BaPtSi (P213) by HSE → computed band-gap energy 0.0 eV
SrPaMo2O8 (I-4) by HSE → computed band-gap energy 1.4 eV
Tl2SnSeTe (P21/m), same cell size and shape as K2SnSeTe by optB88-vdW → computed band-gap energy 0.6 eV
vacancy-ordered double perovskite Cs2SnBr6 (Fm-3m) by an optimally tuned hybrid with spin-orbit coupling → computed band-gap energy 3.9 eV
K4Sc3PaS8 (R-3m) by HSE → computed band-gap energy 0.0 eV
CaPdAgGa (R3m) by HSE → computed band-gap energy 0.0 eV
Rb2CdSiSe4 (I-42m), start: r²SCAN by GW (G0W0 from r²SCAN) → computed band-gap energy 4.1 eV
Ag2PbBiF8 (P-1) by r²SCAN → computed band-gap energy 0.0 eV
Ag4SnGe (P1) by HSE → computed band-gap energy 0.0 eV
tetragonal TlInTe2, (100) in-plane biaxial strain of -3% by LDA (VWN) → computed band-gap energy 0.5 eV [observed: unstrained TlInTe2 (I4/mcm): band gap = 0.86 eV (indirect)]
Ag2Zn3Al3 (R32) by HSEsol → computed band-gap energy 0.0 eV
Pd4PtSe (C2/m) by MGGAC → computed band-gap energy 0.0 eV
ScRhIn4Ga (P4/mmm) by r²SCAN → computed band-gap energy 0.0 eV
Pb3Zn2Se2Te3 (Imm2) by HSE → computed band-gap energy 0.4 eV
Zr2AsTe (P63/mmc) by r²SCAN → computed band-gap energy 0.0 eV
CaPt(PO4)2 (P-3) by HSE → computed band-gap energy 4.3 eV
Ga5N4As (I-4m2) by HSE12s → computed band-gap energy 0.0 eV
Mg2STe (I-42d), under an applied pressure of 2 GPa by rVV10 → computed band-gap energy 2.5 eV
FrRb2TaO4 (I-42m), (001) in-plane biaxial strain of -1% by DD-PBE0 → computed band-gap energy 6.6 eV
Pr2Fe17C3 (R-3m) by r²SCAN (remark: 4f levels left out) → computed band-gap energy 0.0 eV
rock salt-derived Mg2NbN3 (C2/m) by HSEsol → computed band-gap energy 1.8 eV
NaTaO2 (P63/mmc) by HSE → computed band-gap energy 2.4 eV
MgIn2Se4 (R-3m) by r²SCAN+rVV10 → computed band-gap energy 0.8 eV
CsPuSnTe3 (P21/m) by r²SCAN+rVV10 → computed band-gap energy 0.6 eV